Computed values

At the r²SCAN+rVV10 level, Ba2MnS3 (Pnma) shows a Λ<sub>50</sub> at 300 K (phonon BTE, r2SCAN) of 41.6 nm and a four-phonon scattering fraction for heat-carrying modes at 300 K from the Boltzmann transport equation with r2SCAN of 4.7 %. According to r²SCAN+rVV10, Sn3Te4 (R-3m) has a Λ<sub>50</sub> at 300 K (phonon BTE, r2SCAN) of 18.2 nm and a four-phonon scattering fraction for heat-carrying modes at 300 K from the Boltzmann transport equation with r2SCAN of 8.6 %. At the r²SCAN+rVV10 level, GeSiTe<sub>3</sub> (P-31m, No. 162) shows a Λ<sub>50</sub> at 300 K (phonon BTE, r2SCAN) of 30.4 nm and a four-phonon scattering fraction for heat-carrying modes at 300 K from the Boltzmann transport equation with r2SCAN of 6.0 %. According to r²SCAN, Sc<sub>3</sub>MoO<sub>6</sub> (R-3, No. 148) has a Λ<sub>50</sub> at 300 K (phonon BTE, r2SCAN) of 64.4 nm and a four-phonon scattering fraction for heat-carrying modes at 300 K from the Boltzmann transport equation with r2SCAN of 2.6 %.